## Ge₃VCl₉ [Cc, no. 9]
r2SCAN+U+rVV10 results
energy above the convex hull: 71 meV atom⁻¹
density: 2.84 g/cm^3

## ordered Cs₀.₅K₀.₅I [P4/mmm, no. 123]
r2SCAN+rVV10 results
V/N: 42 Å3/atom

## Rb₂InBiBr₆ [R3, no. 146]
GGA-PBEsol results
V/N: 39 Å3/atom

## Ti4RuCo4Ni [P4/mmm], +1.5% biaxial strain in the (001) plane, other dimensions held
r²SCAN results
electronic density of states near the Fermi level (within about 0.2 eV): 0.895 states/eV per atom
E_strained − E_unstrained: 7.472 meV atom⁻¹
mean biaxial stress (tension positive): 6.903 GPa

## amorphous tantalum-tungsten-silicon alloy (40 at.% Ta, 40 at.% W and 20 at.% Si)
r²SCAN results
remark: a learned potential made the glass; this method failed its lab check
total thermal conductivity κ_tot at 600 K: 8.81 W/(m·K)

## La₂Ag₃Zn [Cm, no. 8]
r²SCAN results
Ag–Zn nearest-neighbor distance: 2.70 Å
Ag–Ag nearest-neighbor distance: 2.81 Å
La–Ag nearest-neighbor distance: 3.20 Å

## rhombohedral LaCuO₃
r2SCAN+SOC results
electronic density of states near the Fermi level (within about 0.4 eV): 0.248 states/eV per atom

## CrCu₇ [Fm3̄m, no. 225], point defect Zn(Cu) (next to 2 Cr and 10 Cu), substitution level 1/28
r²SCAN results
electronic density of states near the Fermi level (within about 0.4 eV): 0.310 states/eV per atom
spin polarisation of the electronic states near the Fermi level: -10.21 %
net spin magnetisation per cell: 16.71 Bohr magnetons
largest on-site spin moment: 3.558 Bohr magnetons

## Na2BeSnS4 [I-4]
HSE results
maximum phonon frequency ω_max at Γ (HSE06, no NAC): 520 cm⁻¹
HSE06 Raman efficiency of the most intense line above 50 cm⁻¹: 1042.6 10⁻⁹ per cm and steradian
HSE06 Raman efficiency summed over all non-longitudinal modes above 50 cm⁻¹: 2047.1 10⁻⁹ per cm and steradian
integrated intensity of the strongest Raman mode normalized to the total spectral area, calculated with HSE06: 51 %
HSE06 Raman shift of the most intense line: 360 cm⁻¹

## Sc2CoAu [P4/mmm]
r²SCAN results
unscreened free-electron (Drude) plasma energy: 4.84 eV
smallest principal value of unscreened ħω_p: 4.55 eV
lowest plasmon energy: 12.60 eV
solar absorptance of an opaque sample: 48 %
VLT (10 nm film): 37 %
hyperbolic bandwidth: 0.00 eV

## Ag₅(PO₄)Te [P4/nmm, no. 129]
r²SCAN results
E_form: -1.0 eV atom⁻¹

## Cs₃NpF₇ [Cm, no. 8]
r2SCAN+U results
average volume of cesium atoms by Bader partitioning: 36.7 Å³
average volume of neptunium atoms by Bader partitioning: 16.4 Å³
average volume of fluorine atoms by Bader partitioning: 17.3 Å³

## wurtzite-derived MgGeN₂, Ge 3d XPS peak, reference: germanium, in space group 227
r²SCAN results
binding energy below the valence band edge: 28.44 eV
chemical shift of the core level: -0.92 eV
initial-state term of the binding energy shift ΔE_B: -1.69 eV
final-state contribution to the core-level shift: 0.77 eV

## Mn₂PtO₆ [P321, no. 150]
r2SCAN+U results
effective valence band density of states (300 K): 3.7e+20 cm⁻³
ΔE to next VB (same spin): 0.03 eV
depth of the opposite-spin valence-band top below the VBM: 0.03 eV

## MgCd₂ZnSe₄ [I4̄, no. 82], point defect Li(Mg)
HSE results
ε(-/+) − E_v: 0.34 eV
E_c − ε(-/+): 1.89 eV

## NaTaF₃ [Imma, no. 74], at the lattice parameters of NaVF₃
GGA-PBEsol results
average nearest-neighbor distance: 2.122 Å
mean distance between the tantalum site and the 6 closest atoms: 2.080 Å

## YRhGe3 [P2/m]
r²SCAN results
real part of the dielectric function at 633 nm: 5.3
imaginary part of the dielectric constant at a wavelength of 633 nm: 15

## Zr₆Ga₂B [P6̄2m, no. 189]
r²SCAN results
B quadrupolar coupling constant C_Q (absolute value): 0.899 MHz
highest nuclear quadrupole resonance frequency of boron: 0.449 MHz

## π-phase Mg₃FeAl₉Si₅
r²SCAN results
per-axis rms displacement of Mg atoms from equilibrium at 298 K: 0.108 Å
per-axis rms displacement of Fe atoms from equilibrium at 298 K: 0.061 Å
per-axis rms displacement of Al atoms from equilibrium at 298 K: 0.100 Å
per-axis rms displacement of Si atoms from equilibrium at 298 K: 0.085 Å

## MgCd₂Hg₂Te₅ [Imm2, no. 44]
MACE-MPA-0 (machine-learned potential) results
lowest zone-center optical phonon frequency (negative if imaginary): 23.44 cm⁻¹

## La₂BiCuS₅ [Pnma, no. 62]
r²SCAN results
energy above the convex hull: 0.0 meV atom⁻¹
energy of cohesion: 4.79 eV atom⁻¹
density: 5.73 g/cm^3
ΔH_f (incl. SOC): -1.550 eV atom⁻¹

## Ag₅Au₃Al₆ [Amm2, no. 38]
r²SCAN results
E_form: -0.2 eV atom⁻¹

## SrCu₃O₄ [Cmmm, no. 65], at a temperature of 300 K
r²SCAN results
lattice thermal conductivity along the a axis: 8.8 W/(m·K)
phonon thermal conductivity along b: 8.1 W/(m·K)
κ_ph ∥ c: 3.3 W/(m·K)

## YHBr₂ [R3m, no. 160]
r2SCAN+rVV10 results
E_form: -1.8 eV atom⁻¹